Computed values

Crystal	Space group	System	Theory	Remark	Result	expt.
B in place of Ge at the interface of NiGe(010) on Ge(001)	-	1.55×10¹⁴ per cm²	HSE06	an idealized interface; the same calculation in r2SCAN failed its lab check	energy relative to the main interface site (in place of Ge, in the interior of Ge) 0.84 eV; energy relative to the main interface site (in place of Ge, in the third atomic layer of Ge) 0.56 eV; energy relative to the main interface site (in place of Ge, in the first atomic layer of NiGe) 0.00 eV; energy relative to the main interface site (in place of Ge, in the interior of NiGe) 0.95 eV	-
digallium trisulfide	#44	gallium-site vacancy, Δμ at the growth limit of lowest defect ΔH_f	r2SCAN with HSE06 band edges	further charges may be stable	formation energy with Fermi level in mid gap 0.83 eV	-
Mg3NiSb	#160	-	r2SCAN+rVV10	-	density 3.95 g/cm³; energy above competing phases 58 meV/atom; cohesive energy 2.87 eV/atom; states at Fermi level 0.31 per eV per atom	-
NaTeI4	#119	-	r2SCAN+rVV10	-	states at the Fermi level per eV per atom of its element (Te 5s) 0.019; states at the Fermi level per eV per atom of its element (Te 5p) 0.42; states at the Fermi level per eV per atom of its element (I 5p) 0.12	-
MgGeZn2O4	#121	-	GGA-PBEsol	-	computed band gap 1.20 eV	-
C4H20B4Cl2N2O6	#2	+0.8% axial strain in the [010] direction	GW (G0W0 from r2SCAN)	-	computed band gap 7.18 eV	-
CaCO3	P321	-	r²SCAN	-	energy above hull 8 meV/atom; cohesive energy 6.07 eV/atom; density 2.70 g/cm³	CaCO3 (R-3c): cohesive energy = 2850 kJ/mol (standard enthalpy of atomisation); CaCO3 (calcite, R-3c): density = 2.71 g/cm³ (at STP)
Al8As5Sb3	R3m	-	r²SCAN	-	mean electron mass 0.35 electron masses	-